DFT results

| compound | symmetry | method | remark | intrinsic charge-carrier density (ni, 300 K) [cm^-3] | intrinsic charge-carrier density (ni, 600 K) [cm^-3] | intrinsic charge-carrier density (ni, 900 K) [cm^-3] |
|---|---|---|---|---|---|---|
| trigonal Ge2Sb2Se5 | P-3m1, trigonal | HSE06 + spin-orbit coupling | - | 2e+19 | 5.9e+19 | 1.2e+20 |
| monoclinic CoPSe (cobalt phosphoselenide) | P2_1/c, monoclinic | r²SCAN + spin-orbit coupling | The undoped crystal's own electrons and holes change the coefficient by 10 μV/K or more up to 10¹⁹ per cm³ at 600 K and up to 10²⁰ at 900 K, and the second set's often at heavier doping and lower temperature too. Those values hang on the gap, and on giving electrons and holes the same relaxation time. r2SCAN usually makes a gap too narrow. HSE06 gives these bands a gap of 0.92 eV | 1.3e+17 | 5.8e+18 | 2.8e+19 |